r²SCAN run on BaZnSiO4 in Pna21 finished: volume of the unit cell (Z = 4) = 409.6 Å³
r²SCAN run on HgAg2GeSe2S2 in Pc finished: cell volume (16 atoms) = 397.4 Å³
PBEsol run on Au3BiSe4 in C2/m finished: cell volume = 360.2 Å³, number of atoms in the cell = 16, volume per atom = 22.51 Å³
PET-OMAD-S (machine-learned potential) run on Al2PSb in R3m finished: unit cell volume (hexagonal axes) = 293.7 Å³, number of formula units Z = 3
PBEsol run on Pb4SSe2Te in R3m finished: unit cell volume (hexagonal axes) = 892.9 Å³, number of formula units Z = 3, volume per atom = 37.20 Å³
r2SCAN-L run on NbZrSiC in P6_3mc finished: unit-cell volume (8 atoms) = 119.7 Å³
r2SCAN+rVV10 run on CrInZn2S5 in P6_3/mmc finished: volume of the conventional unit cell = 360.9 Å³, number of formula units Z = 2
LDA run on Al2PAs in P3m1 finished: volume of the conventional unit cell = 253.7 Å³, number of formula units Z = 3
EAM (force field) run on NiCo3Fe4 in Cmmm finished: unit cell volume (16 atoms) = 182.5 Å³
r²SCAN run on VRbO3 in Pbcm finished: cell volume V (20 atoms) = 344.8 Å³, volume per atom = 17.24 Å³
r²SCAN run on vacancy-ordered double perovskite HfRb2Cl6 finished: cell volume V (Z = 4) = 1057 Å³, volume per atom = 29.36 Å³
SevenNet-l3i5 (machine-learned potential) run on ZnScTlSSe3 in P1 finished: conventional cell volume (Z = 1) = 199.4 Å³
HSE06 run on SnGaInO5 in Pnma finished: unit cell volume = 413.8 Å³, number of formula units Z = 4, volume per atom = 12.93 Å³
PET-OMAD-S (machine-learned potential) run on AlGa4In in C2/m finished: cell volume = 232.1 Å³, number of atoms in the cell = 12
r2SCAN+rVV10 run on Sc2Ba2O5 in Ima2 finished: unit cell volume (Z = 4) = 581.0 Å³, volume per atom = 16.14 Å³
PET-OMat-S (machine-learned potential) run on Pt2Y2SiTe in R3m finished: unit cell volume (hexagonal axes) = 416.9 Å³, number of atoms in the cell = 18
r2SCAN+rVV10 run on Pa6CsTe2 in I4/mmm finished: unit cell volume = 501.3 Å³, number of formula units Z = 2, volume per atom = 27.85 Å³
EAM (force field) run on AgCu5 in P2/m finished: cell volume = 77.74 Å³, number of formula units Z = 1, volume per atom = 12.96 Å³
PET-OMAD-S (machine-learned potential) run on Tl3AsTe3 in R3m finished: volume of the conventional unit cell (hexagonal axes) = 670.6 Å³, number of formula units Z = 3
B1WC run on Be4SeS3 in Amm2 finished: volume of the unit cell = 247.1 Å³, number of formula units Z = 2, volume per atom = 15.44 Å³
PBE run on K2AuP in Cmcm finished: volume of the conventional unit cell (16 atoms) = 465.9 Å³
HSE06 run on Fe4MgBaO7 in Cc finished: cell volume V = 662.5 Å³, number of formula units Z = 4
SevenNet-0 (machine-learned potential) run on Mg3Cd3S4Se2 in P3m1 finished: volume of the conventional unit cell (Z = 1) = 311.7 Å³
r²SCAN run on SiO2 in P21 finished: cell volume = 179.3 Å³, number of atoms in the cell = 12, volume per atom = 14.94 Å³
r²SCAN run on AgKH3 in I4/mmm finished: conventional cell volume (20 atoms) = 270.9 Å³
AM05 run on TiTaCN in R3m finished: unit cell volume (hexagonal axes, Z = 3) = 122.4 Å³, volume per atom = 10.20 Å³
r²SCAN run on Rb3Pa2O5F2 in I4/mmm finished: cell volume (Z = 2) = 454.8 Å³, volume per atom = 18.95 Å³
SevenNet-l3i5 (machine-learned potential) run on Al4NiLaGe2 in R-3m finished: unit-cell volume (hexagonal axes) = 477.6 Å³, number of atoms in the cell = 24, volume per atom = 19.90 Å³
r²SCAN run on ScNaO2 in P6_3/mmc finished: volume of the conventional unit cell (8 atoms) = 93.93 Å³
PET-MAD-S 1.6 (machine-learned potential) run on Li2SiN2 in I4/mmm finished: cell volume V = 140.3 Å³, number of formula units Z = 2, volume per atom = 14.03 Å³
LDA run on Zr2CN in Pnma finished: unit-cell volume = 192.2 Å³, number of formula units Z = 4, volume per atom = 12.01 Å³
PBE run on cubic AlLaO3 finished: unit-cell volume (5 atoms) = 55.34 Å³, volume per atom = 11.07 Å³